Simulation summary

DFT (r2SCAN) predicts that Cu1 Mn1 Rh2 (P4/mmm) has a dip position in the reflection spectrum of 610 nm and a reflectance R(λ_dip) of 62 %.

DFT (r2SCAN) gives Ru4 Ta1 V3 (R-3m) a dip position in the reflection spectrum of 700 nm and a reflectance R(λ_dip) of 57 %.

DFT (r2SCAN) predicts that In3 La1 Rh1 Zn1 (Pmma) has a dip position in the reflection spectrum of 410 nm and a reflectance R(λ_dip) of 47 %.

DFT (r2SCAN) gives BaPd12Si6 (R-3m) a dip position in the reflection spectrum of 630 nm and a reflectance R(λ_dip) of 48 %.